First-principles data

At the HSE06+SOC level, holes in YAuPb (space group F-43m) shows a largest ratio of power factor to scattering time at 300 K of 2.1 ×10¹⁰ W/(m K² s), a largest ratio of power factor to scattering time at 600 K of 7.4 ×10¹⁰ W/(m K² s) and a largest ratio of power factor to scattering time at 900 K of 15 ×10¹⁰ W/(m K² s).

At the r²SCAN level, skutterudite-type nickel triphosphide shows a Ni 3d electron count per atom (filled states) of 8.7, a band center ε_3d − EF of occupied Ni states of -3.40 eV, a P 3p electron count per atom (filled states) of 3.4 and a band center ε_3p − EF of occupied P states of -5.04 eV.

At the r²SCAN level, Cu2Te2O5Br2 (space group P-4) (600 K) shows a phonon frequency below which 50% of the heat is carried of 27 cm-1 and a phonon frequency below which 90% of the heat is carried of 212 cm-1.

At the r²SCAN level, Co_Ta in glassy O71.43Ta28.57 (EF = E_VBM, μ_Co = E(fcc Co), μ_Ta = E(bcc Ta), energies per atom, average over sites) (remark: the same calculation in HSE06 failed its lab check; a learned potential made the glass) shows a ΔHf of the defect, charge state 0 of 9.26 eV, a ΔHf of the defect, charge state -1 of 10.08 eV, a ΔHf of the defect, charge state -2 of 11.33 eV, a ΔHf of the defect, charge state -3 of 13.52 eV and a ΔHf of the defect, charge state -4 of 17.53 eV.

At the r²SCAN level, MgHfN2 (space group R-3m) (at 600 K) shows a κL of 8.1 W/m-K, an isotopically pure lattice thermal conductivity of 8.1 W/m-K, a lattice thermal conductivity κL for 100 nm grains of 5.9 W/m-K, a phonon thermal diffusivity Dph of 2.4 mm²/s, a CV of 3.43 MJ/(m³ K) and a heat-capacity-weighted anharmonic linewidth (% of frequency) of 4.4.

According to GGA-PBEsol, TaCu5 (space group P4/mmm) has an average DOS within approximately ±0.2 eV of the Fermi level of 0.494 states/eV per atom, an orientationally averaged unscreened plasma frequency of 6.418 eV, a Drude ħω_p (ab-plane component) of 6.987 eV, an ωp ∥ c of 5.094 eV, a direction-averaged ρλ of 7.817 10⁻¹⁶ Ω m² and a product of resistivity and electron mean free path in the ab plane of 6.599 10⁻¹⁶ Ω m².

According to r²SCAN, V3Ru (space group Cmcm) has a bare Drude plasma energy of 5.00 eV, a smallest principal Drude plasma energy ħω_p of 4.53 eV, an energy of the lowest-lying plasmon of 10.70 eV, a LSPR quality factor −ε′/ε″ (λ = 633 nm) of 0.06, an absorptance averaged over the solar spectrum in the opaque limit of 34 % and a visible light transmission (VLT) through a 10 nm film of 13 %.

At the HSE06+BSE level, K5AgO2Se (space group P4/mmm) (-1% uniaxial deformation along [001]) shows an Eb (lowest direct exciton) of 1.328 eV.